{"formula": "Ni₃O₄", "sg": "#65", "xc": "r²SCAN", "formation energy [eV/atom]": -1.12}
{"formula": "HgHfSe₂", "sg": "#164", "xc": "r2SCAN+rVV10", "theoretical density [g/cm³]": 8.47, "formation energy ΔEcp relative to the most competing phases [meV atom⁻¹]": 29, "cohesive energy (E_coh) [eV/atom]": 4.34}
{"formula": "MgNiAs", "sg": "#62", "xc": "r²SCAN", "width of the photon-energy interval showing hyperbolic behaviour [eV]": 0.00, "chroma C*": 10, "L*": 63, "a*": 7, "CIELAB yellow-blue coordinate b*": -6, "lowest principal plasma energy [eV]": 3.27}
{"formula": "LuCoO₃ perovskite", "sg": "#62", "xc": "GGA-PBEsol", "theoretical density [g/cm³]": 9.57}
{"formula": "cubic TlMnCl₃", "xc": "r2SCAN+U fit to orders, Monte Carlo", "T_N (fit to magnetic configurations) [K]": 105, "experimental value": "TlMnCl3 (phase not stated): Néel temperature 118 K (neutron scattering)"}
{"formula": "ThMn₂P₂", "sg": "#139", "xc": "r²SCAN", "theoretical density [g/cm³]": 7.84, "cohesive energy (E_coh) [eV/atom]": 4.79, "density of states at the Fermi energy [per eV per atom]": 0.529}
{"formula": "In2Si2O7", "sg": "C2/m", "xc": "GGA-PBEsol", "bulk modulus B [GPa]": 162}
{"formula": "Zn₂PtTe₂I₄", "sg": "#164", "xc": "HSE", "theoretical energy band gap [eV]": 0.89}
{"formula": "Pb₂Mg₅Se₇", "sg": "#166", "xc": "r2SCAN+rVV10", "formation energy [eV/atom]": -1.21}
{"formula": "Tl₂BaSnS₄", "sg": "#9", "xc": "r2SCAN+rVV10", "average volume per atom [Å³/atom]": 28.1}
{"formula": "Co₈Te", "sg": "#139", "xc": "r²SCAN", "maximum local magnetic moment [Bohr magnetons]": 1.87, "spontaneous magnetization [T]": 1.52, "magnitude of the spin polarisation P at the Fermi energy [%]": 64, "E(lowest non-FM order) − E(FM) [meV per magnetic atom]": 214}
{"formula": "SrAl₂Si₂", "sg": "#129", "xc": "r²SCAN", "theoretical energy band gap [eV]": 0.00}